DFT results

GaAu₄Mg₃ (P4/mmm) by HSE06 -> volume of the conventional unit cell 140.9 Å³, number of formula units Z 1, volume per atom 17.61 Å³
InCs₃O₃ (C2/m) by r2SCAN -> cell volume V 710.1 Å³, number of atoms in the cell 28
CuCoP (F4̄3m) by optPBE-vdW -> unit cell volume 152.6 Å³, number of atoms in the cell 12, volume per atom 12.71 Å³
Mg2IrSi (P63/mmc) by r2SCAN -> cell volume V 132.8 Å³, number of atoms in the cell 8